Calculated properties

When Ba2CaGaTe5 [Cmc21] is calculated with HSE, the computed band gap is 0.6 eV.
We ran HSE on olivine-type CaYGaO4 and found that its computed band gap is 5.4 eV.